[r²SCAN] hafnium(IV) oxide (Pca2₁), substitutional magnesium impurity at the hafnium site neighboring a substitutional magnesium impurity at the hafnium site (Mg_Hf–Mg_Hf) (remark: the host may rearrange around Mg_Hf–Mg_Hf(0)): (0/2−) level relative to the valence band maximum = 0.45 eV
[r²SCAN+rVV10 with HSE06 band edges] Cd1 Mg2 Se3 (Cc), vacancy on the selenium sublattice (V_Se), 4a site at (0.37, 0.09, 0.12): (2+/0) level relative to the valence band maximum = 1.40 eV, (2+/0) level's depth below the conduction band minimum = 1.49 eV
[HSE06] anorpiment (arsenious sulfide), substitutional chlorine impurity at the sulfur site (Cl_S), atomic position 2i: 0.31, 0.78, 0.62: (+/0) level relative to the valence band maximum = 1.10 eV, (+/0) level's depth below the conduction band minimum = 1.54 eV, (0/−) level relative to the valence band maximum = 1.59 eV, (0/−) level's depth below the conduction band minimum = 1.05 eV
[r²SCAN] zinc monoxide, substitutional silver impurity at the zinc site neighboring a substitutional tin impurity at the zinc site (Ag_Zn–Sn_Zn) (remark: at or just beyond a band edge in HSE06): (+/0) level relative to the valence band maximum = 1.61 eV
[r²SCAN with HSE06 band edges] Ge1 P4 Si1 Zn2 (I4̄), vacancy on the zinc sublattice (V_Zn), Wyckoff 2c, x = 0, y = 0.5, z = 0.25 (remark: further charges may be stable): (2+/2−) level relative to the valence band maximum = 0.44 eV, (2+/2−) level's depth below the conduction band minimum = 1.45 eV
[r²SCAN] h-boron nitride (P6₃/mmc), substitutional aluminum impurity at the boron site neighboring antisite nitrogen on the boron sublattice (Al_B–N_B): (2+/+) level relative to the valence band maximum = 0.26 eV, (+/0) level relative to the valence band maximum = 1.73 eV
[HSE06] beta-gallium monoselenide, substitutional nitrogen impurity at the selenium site (N_Se): (0/−) level relative to the valence band maximum = 0.24 eV, (0/−) level's depth below the conduction band minimum = 1.64 eV
[DD-RSH-CAM] MgBeSn2P4 (I-4), P vacancy: (+/0) level relative to the valence band maximum = 0.68 eV, (+/0) level's depth below the conduction band minimum = 1.31 eV, (0/−) level relative to the valence band maximum = 1.04 eV, (0/−) level's depth below the conduction band minimum = 0.94 eV
[HSE06] B1 Br1 O3 Pb2 (P321), substitutional fluorine impurity at the oxygen site (F_O) (remark: further charges may be stable): (+/0) level relative to the valence band maximum = 3.51 eV, (+/0) level's depth below the conduction band minimum = 0.78 eV, (0/−) level relative to the valence band maximum = 3.55 eV, (0/−) level's depth below the conduction band minimum = 0.74 eV
[HSE06] 1T-zirconium disulphide (P3̄m1), substitutional tantalum impurity at the zirconium site (Ta_Zr) (remark: further charges may be stable): (+/0) level relative to the valence band maximum = 1.31 eV, (+/0) level's depth below the conduction band minimum = 0.36 eV
[r²SCAN with HSE06 band edges] hexagonal zinc monoselenide, native selenium interstitial (Seᵢ): (+/0) level relative to the valence band maximum = 0.49 eV, (+/0) level's depth below the conduction band minimum = 1.96 eV
[r²SCAN with HSE06 band edges] CaZn2As2 (P-3m1), La on Ca's site: (+/0) level relative to the valence band maximum = 1.27 eV, (+/0) level's depth below the conduction band minimum = 0.01 eV